{"formula": "monoclinic CdHgO2", "sg": "C2/m", "xc": "r2SCAN+rVV10", "cell volume [Å³]": 120.2, "number of formula units Z": 2}
{"formula": "cubic Cu3Mn", "sg": "Pm-3m", "xc": "LDA", "remark": "not the ground state", "cell volume [Å³]": 45.51, "number of formula units Z": 1}
{"formula": "L21 GaFeTi2", "xc": "r2SCAN", "cell volume (Z = 4) [Å³]": 237.1}
{"formula": "RbPCrO4", "sg": "Pna21", "xc": "PBE+U", "cell volume [Å³]": 457.5, "number of formula units Z": 4}
{"formula": "tetragonal TcRb2Br4Cl2", "sg": "I4/mmm", "xc": "r2SCAN+rVV10", "cell volume (Z = 2) [Å³]": 536.9, "volume per atom [Å³]": 29.83}
{"formula": "trigonal Zn2Au2YMg", "sg": "P-3m1", "xc": "r2SCAN", "cell volume (6 atoms) [Å³]": 113.5, "volume per atom [Å³]": 18.92}
{"formula": "monoclinic SnCs2As2Se9", "sg": "P2_1", "xc": "r2SCAN+rVV10", "cell volume [Å³]": 867.7, "number of formula units Z": 2}
{"formula": "orthorhombic FeW5Ta6", "sg": "Immm", "xc": "r2SCAN", "cell volume [Å³]": 394.6, "number of formula units Z": 2}
{"formula": "YHOS", "sg": "P21/m", "xc": "r2SCAN+D3(BJ)-ATM", "cell volume [Å³]": 122.7, "number of atoms in the cell": 8}
{"formula": "Nb3TeI7", "sg": "P63mc", "xc": "r2SCAN+D4", "cell volume [Å³]": 722.7, "number of formula units Z": 2}
{"formula": "tetragonal SrSiN2", "sg": "I-42d", "xc": "r2SCAN", "cell volume [Å³]": 210.6, "number of formula units Z": 4}
{"formula": "Ni2Te", "sg": "P63/mmc", "xc": "HSE06", "cell volume (Z = 2) [Å³]": 92.05, "volume per atom [Å³]": 15.34}
{"formula": "tetragonal ZnPt2MgBa", "sg": "I-4m2", "xc": "LDA", "cell volume (10 atoms) [Å³]": 204.9, "volume per atom [Å³]": 20.49}
{"formula": "Os2SbS3", "sg": "C2/m", "xc": "r2SCAN", "cell volume (24 atoms) [Å³]": 418.8, "volume per atom [Å³]": 17.45}
{"formula": "tetragonal GaAgPt2Ni3Te2", "sg": "I4mm", "xc": "r2SCAN", "cell volume [Å³]": 318.4, "number of atoms in the cell": 18}
{"formula": "LuAlTa2O8", "sg": "P2", "xc": "SevenNet-l3i5 (machine-learned potential)", "cell volume [Å³]": 138.5, "number of atoms in the cell": 12, "volume per atom [Å³]": 11.55}
{"formula": "monoclinic PbAl2HgBr4", "sg": "C2/m", "xc": "BEEF-vdW", "cell volume [Å³]": 574.6, "number of atoms in the cell": 16}
{"formula": "cubic AlFe4Ta", "sg": "F-43m", "xc": "r2SCAN", "cell volume [Å³]": 308.9, "number of atoms in the cell": 24}
{"formula": "marcasite RuP2", "xc": "rVV10", "cell volume [Å³]": 91.20, "number of formula units Z": 2}
{"formula": "monoclinic WPb2O5", "sg": "C2/m", "xc": "HSE06", "cell volume (Z = 4) [Å³]": 585.3}
{"formula": "rhombohedral Ga2PO4F3", "sg": "R3", "xc": "r2SCAN", "cell volume (hexagonal axes) [Å³]": 429.6, "number of formula units Z": 3}
{"formula": "tetragonal Al2Ru3Mo", "sg": "P4/mmm", "xc": "HSE06", "cell volume (6 atoms) [Å³]": 81.72}
{"formula": "monoclinic YS2", "sg": "C2/m", "xc": "MACE-MPA-0 (machine-learned potential)", "cell volume [Å³]": 280.2, "number of atoms in the cell": 12, "volume per atom [Å³]": 23.35}
{"formula": "zincblende CuI", "xc": "BEEF-vdW", "cell volume (8 atoms) [Å³]": 234.5}